{"compound": "Sr2ZnGa3Al4", "space_group": "P-4m2", "method": "r²SCAN", "unit cell volume (Z = 1) [Å³]": 209.7}
{"compound": "InTe2", "space_group": "P-3m1", "method": "r²SCAN", "unit-cell volume [Å³]": 91.98, "number of atoms in the cell": 3}
{"compound": "NaLiNb2O6", "space_group": "R3", "method": "PW91", "unit cell volume (hexagonal axes) [Å³]": 352.8, "number of atoms in the cell": 30}
{"compound": "SrHgGeSe4", "space_group": "Ama2", "method": "r²SCAN", "unit cell volume [Å³]": 798.0, "number of atoms in the cell": 28}
{"compound": "Na3Ba3AsSb2", "space_group": "P-62m", "method": "GGA-PBEsol", "unit-cell volume (9 atoms) [Å³]": 295.3}
{"compound": "Ga2AlAs3", "space_group": "Imm2", "method": "PET-OMat-S (machine-learned potential)", "unit cell volume [Å³]": 284.7, "number of formula units Z": 2}
{"compound": "NH4AgMoS4", "space_group": "I-4", "method": "r2SCAN+rVV10", "unit-cell volume [Å³]": 359.7, "number of formula units Z": 2}
{"compound": "RbAuZrTe3", "space_group": "P21/m", "method": "r2SCAN+rVV10", "cell volume (12 atoms) [Å³]": 379.2}